DFT results

CdS4Sr3(102) surface [No. 47] by DFT-r2SCAN -> surface formation energy 0.41 J m-2
Hf2TaW3 [R-3m], (10-11) surface by DFT-r2SCAN -> surface formation energy 3.10 J m-2
MgN3ScZr(001) surface [No. 63] by DFT-r2SCAN -> surface formation energy 1.33 J m-2
FeRh2Ti3(110) surface [No. 123], film thickness 4.1 Å by r2SCAN+rVV10 -> surface formation energy 2.41 J m-2
BaFeO4 [I41/a], (112) surface by DFT-r2SCAN -> surface formation energy 0.37 J m-2
U4Ni2C5 [Pmmm], (110) surface by DFT-r2SCAN -> surface formation energy 1.51 J m-2
IPtSb(001) surface [No. 11] by r2SCAN+rVV10 -> surface formation energy 0.18 J m-2
Al5V6Zn(001) surface [No. 71], top layer V2Al, then Al by DFT-r2SCAN -> surface formation energy 1.89 J m-2
Al5As5Be2Te5Zn3(501) surface [No. 17] by DFT-r2SCAN -> surface formation energy 0.59 J m-2
Ba3In4Pt4(001) surface [No. 71], top layer half a plane of BaPt2, then Ba by DFT-r2SCAN -> surface formation energy 0.71 J m-2
CrGa2N2V3(01-11) surface [No. 156] by DFT-r2SCAN -> surface formation energy 1.74 J m-2
Ca4ScGaAl2O10 [P21/c], (011) surface by DFT-PBEsol -> surface formation energy 1.28 J m-2
Au4PdSr(21-30) surface [No. 187] by DFT-r2SCAN -> surface formation energy 1.02 J m-2
titanium dioxide-II(110) surface, film thickness 10.5 Å by r2SCAN+rVV10 -> surface formation energy 1.36 J m-2; vs measured: TiO2 (rutile, P42/mnm): mean surface energy 2.2 J/m² (calorimetry)
Pd3Te2(001) surface [No. 63], top layer half a plane of Te, then Pd by DFT-r2SCAN -> surface formation energy 0.72 J m-2
In2S5Ti(001) surface [No. 12] by r2SCAN+rVV10 (remark: may be polar) -> surface formation energy 0.51 J m-2
MnFe3PtB4 [P42mc], (110) surface by DFT-r2SCAN -> surface formation energy 1.93 J m-2
Pd3PtW2(110) surface [No. 25], film thickness 9.0 Å by MS0 (remark: doubtful: it includes the strain energy of another functional's geometry) -> surface formation energy 2.26 J m-2
Sn5Se6 [C2/m], (131) surface by r2SCAN+rVV10 -> surface formation energy 0.33 J m-2
Sc2TiZn6 [P6/mmm], (10-10) surface, 6.4 Å film by DFT-HSE06 (remark: doubtful: it includes the strain energy of another functional's geometry) -> surface formation energy 1.48 J m-2
Cd4ZnS5 [Cmc21], (010) surface by DFT-r2SCAN -> surface formation energy 0.43 J m-2
ordered Sr0.5Ca0.5BeO2(120) surface [No. 7] by r2SCAN+rVV10 -> surface formation energy 1.15 J m-2
SSe2Zn3(010) surface [No. 9], film thickness 5.9 Å by PET-OMat-S (machine-learned potential) -> surface formation energy 0.38 J m-2
AlCuS4Zn2(101) surface [No. 121] by DFT-r2SCAN -> surface formation energy 0.64 J m-2
LiBO2 (lithium metaborate) [No. 92], (100) surface by DFT-r2SCAN -> surface formation energy 0.70 J m-2
KCu5Si3 [Cmcm], (041) surface by DFT-PBEsol -> surface formation energy 1.04 J m-2
Ag2KPSe4(100) surface [No. 121], film thickness 10.3 Å by HISS (remark: doubtful: it includes the strain energy of another functional's geometry) -> surface formation energy 0.17 J m-2
Au4Mn(121) surface [No. 87] by DFT-r2SCAN -> surface formation energy 1.02 J m-2
GeHf2(101) surface [No. 140], film thickness 4.1 Å by DFT-HSE06 (remark: doubtful: it includes the strain energy of another functional's geometry) -> surface formation energy 2.12 J m-2
BaGa2O4 [P-31m], (0001) surface by DFT-r2SCAN -> surface formation energy 0.85 J m-2
ZrTi5C6 [C2/m], (010) surface, 4.6 Å film by DFT-PBEsol -> surface formation energy 3.98 J m-2
CuMnTeO6 [P42nm], (110) surface by DFT-r2SCAN -> surface formation energy 0.87 J m-2